Within r2SCAN with HSE06 band edges, a substitutional F impurity at the O site (FO) in monoclinic KAu(IO₃)₄ (C2) (site 4c at 0.03 0.43 0.2, in equilibrium with the phases into which the crystal would decompose) (remark: further charges may be stable) is found to have a formation energy with Fermi level at valence band top (charge +1) of -1.52 eV.
Within r2SCAN+rVV10 with HSE06 band edges, a Cd vacancy (VCd) in cubic ordered Cd₀.₇₅Zn₀.₂₅Se (P4̄3m) (in the growth that favours it most) (remark: further charges may be stable) is found to have a formation energy with Fermi level at valence band top (charge +2) of 1.60 eV, a formation energy with Fermi level at valence band top (charge 0) of 2.17 eV, a formation energy with Fermi level at valence band top (charge -1) of 2.52 eV and a formation energy with Fermi level at valence band top (charge -2) of 3.44 eV.
A substitutional Al impurity at the Zn site (AlZn) in orthorhombic ordered Cd₀.₂Zn₀.₈Te₀.₈S₀.₂ (Imm2) (site 4d at 0 0.41 0.05, in the growth that favours it most) was studied in r2SCAN+rVV10 with HSE06 band edges, where its formation energy with Fermi level at valence band top (charge +1) equals -0.53 eV, its formation energy with Fermi level at valence band top (charge 0) equals 1.46 eV and its formation energy with Fermi level at valence band top (charge -1) equals 3.51 eV.
A Na interstitial (Naᵢ) in monoclinic tungsten trioxide (P2₁/c) (in the growth that favours it most) was studied in r2SCAN with HSE06 band edges, where its formation energy with Fermi level at valence band top (charge +1) equals -2.72 eV and its formation energy with Fermi level at valence band top (charge 0) equals 0.35 eV.
Within r2SCAN with HSE06 band edges, a substitutional F impurity at the O site (F_O) in zircon-type scandium vanadate (I4₁/amd) (in the growth that favours it most) (remark: further charges may be stable) is found to have a formation energy with Fermi level at valence band top (charge +1) of -2.07 eV and a formation energy with Fermi level at valence band top (charge 0) of 0.95 eV.
Within r2SCAN with HSE06 band edges, a substitutional F impurity at the S site (FS) in tetragonal AgCu₂AsS₄ (I4̄2m) (in the growth that favours it most) is found to have a formation energy with Fermi level at valence band top (charge -1) of 1.55 eV.
Interstitial H in MgP2 (P43212) (in the growth that favours it most) was studied in r2SCAN with HSE06 band edges, where its formation energy with Fermi level at valence band top (charge +1) equals 0.33 eV, its formation energy with Fermi level at valence band top (charge 0) equals 2.35 eV and its formation energy with Fermi level at valence band top (charge -1) equals 2.87 eV.
A Te vacancy (VTe) in rhombohedral SiAsTe₃ (R3̄) (in the growth that favours it most) was studied in r2SCAN+rVV10 with HSE06 band edges, where its formation energy with Fermi level at valence band top (charge -4) equals 2.67 eV.
Within r2SCAN with HSE06 band edges, interstitial O in MgSb2O4 (P42/mbc) (in the growth that favours it most) is found to have a formation energy with Fermi level at valence band top (charge +1) of 1.20 eV, a formation energy with Fermi level at valence band top (charge 0) of 1.97 eV, a formation energy with Fermi level at valence band top (charge -1) of 4.01 eV and a formation energy with Fermi level at valence band top (charge -2) of 6.28 eV.
Zn on Si's site in ZnSiSb2 (I-42d) (in the growth that favours it most) was studied in r2SCAN+rVV10 with HSE06 band edges (remark: further charges may be stable), where its formation energy with Fermi level at valence band top (charge 0) equals 0.56 eV, its formation energy with Fermi level at valence band top (charge -1) equals 0.64 eV and its formation energy with Fermi level at valence band top (charge -2) equals 0.92 eV.
A substitutional Na impurity at the Si site (NaSi) in zinc blende Ge₀.₅Si₀.₅ (in the growth that favours it most) was studied in r2SCAN with HSE06 band edges, where its formation energy with Fermi level at valence band top (charge 0) equals 3.40 eV, its formation energy with Fermi level at valence band top (charge -1) equals 4.08 eV, its formation energy with Fermi level at valence band top (charge -2) equals 5.00 eV and its formation energy with Fermi level at valence band top (charge -3) equals 6.14 eV.
An As-on-Sb antisite (AsSb) in cubic ordered AlSb₀.₇₅As₀.₂₅ (P4̄3m) (in the growth that favours it most) was studied in r2SCAN+rVV10 with HSE06 band edges, where its formation energy with Fermi level at valence band top (charge 0) equals 0.04 eV.
Within r2SCAN+rVV10 with HSE06 band edges, a substitutional La impurity at the Pb site (LaPb) in B1 lead sulfide (in the growth that favours it most) (remark: further charges may be stable) is found to have a formation energy with Fermi level at valence band top (charge +1) of -0.48 eV and a formation energy with Fermi level at valence band top (charge 0) of 0.32 eV.
Within r2SCAN+rVV10 with HSE06 band edges, the Cu self-interstitial (Cuᵢ) in chalcopyrite copper indium telluride (in the growth that favours it most) is found to have a formation energy with Fermi level at valence band top (charge +1) of 0.70 eV, a formation energy with Fermi level at valence band top (charge 0) of 1.71 eV and a formation energy with Fermi level at valence band top (charge -1) of 3.00 eV.
Within r2SCAN with HSE06 band edges, B vacancy in Sr3B2S6 (C2/c) (in the growth that favours it most) (remark: further charges may be stable) is found to have a formation energy with Fermi level at valence band top (charge +1) of -0.23 eV, a formation energy with Fermi level at valence band top (charge 0) of 1.48 eV, a formation energy with Fermi level at valence band top (charge -1) of 2.89 eV, a formation energy with Fermi level at valence band top (charge -2) of 5.51 eV and a formation energy with Fermi level at valence band top (charge -3) of 7.97 eV.
Within r2SCAN with HSE06 band edges, a Se vacancy (VSe) in orthorhombic Mg₂ZnSeS₂ (Cmc2₁) (in the growth that favours it most) is found to have a formation energy with Fermi level at valence band top (charge +2) of -1.61 eV, a formation energy with Fermi level at valence band top (charge +1) of 0.62 eV, a formation energy with Fermi level at valence band top (charge 0) of 2.48 eV, a formation energy with Fermi level at valence band top (charge -1) of 6.07 eV and a formation energy with Fermi level at valence band top (charge -2) of 9.80 eV.